## Ba2Sc2Si2O (space group I4/mmm)
r2SCAN+rVV10 results
formation energy relative to the convex hull: 0.0 meV atom⁻¹
cohesive energy per atom: 5.07 eV per atom
total density of states (TDOS) at EF: 0.014 per eV per atom
Sommerfeld parameter γ from the bare DOS at EF: 0.21 mJ/(mol K²)
ρ: 4.27 g cm⁻³

## IrPd4Al5 (space group P4/mmm)
r2SCAN meta-GGA results
formation energy relative to the convex hull: 34 meV atom⁻¹
cohesive energy per atom: 5.06 eV per atom
total density of states (TDOS) at EF: 0.27 per eV per atom
Sommerfeld parameter γ from the bare DOS at EF: 6.4 mJ/(mol K²)
ρ: 8.91 g cm⁻³
spin-orbit-corrected formation energy per atom: -0.905 eV per atom

## Mg8Cu2In (space group C2/m)
r2SCAN meta-GGA results
formation energy relative to the convex hull: 73 meV atom⁻¹
cohesive energy per atom: 2.19 eV per atom
total density of states (TDOS) at EF: 0.38 per eV per atom
Sommerfeld parameter γ from the bare DOS at EF: 9.9 mJ/(mol K²)
ρ: 3.17 g cm⁻³

## Sc3ZrIr (space group C2/m)
r2SCAN meta-GGA results
formation energy relative to the convex hull: 124 meV atom⁻¹
cohesive energy per atom: 5.42 eV per atom
total density of states (TDOS) at EF: 0.92 per eV per atom
Sommerfeld parameter γ from the bare DOS at EF: 10.80 mJ/(mol K²)
ρ: 6.59 g cm⁻³
spin-orbit-corrected formation energy per atom: -0.433 eV per atom